Simulation summary

Crystal; Space group; Method; Result
LiCuO (lithium copper oxide); I4/mmm; r²SCAN; "electron Fröhlich coupling constant α 0.64; Fröhlich polaron binding energy for electrons 43.4 meV; m_p* (large electron polaron) 0.684 m_e; Fröhlich hole–LO-phonon coupling constant α 1.41; large-polaron binding energy E_p (holes) 96.6 meV"
rhombohedral AlBiO3; R3c; r²SCAN; "electron Fröhlich coupling constant α 1.55; Fröhlich polaron binding energy for electrons 97.3 meV; m_p* (large electron polaron) 0.513 m_e; average LO phonon energy 62 meV; electronic dielectric constant used for the polaron calculation 5.43; ε_static (polaron model input) 47.6"
strontium gallate (SrGa2O4); Pmmn; r²SCAN; "electron Fröhlich coupling constant α 1.72; Fröhlich polaron binding energy for electrons 120.3 meV; m_p* (large electron polaron) 0.498 m_e; Fröhlich hole–LO-phonon coupling constant α 4.85; large-polaron binding energy E_p (holes) 355.4 meV; average LO phonon energy 68 meV"